We ran r2SCAN on La2AgCuSi2 in P-6m2 (remark: doubtful) and found that its phonon contribution to the basal-plane electrical resistivity at 300 K is 42.30 μΩ cm, its c-axis ρ_e-ph at 300 K is 388.5 μΩ cm, its electron-phonon coupling constant λ is 0.244 and its electron mean free path (EMFP) at 300 K is 9.994 nm.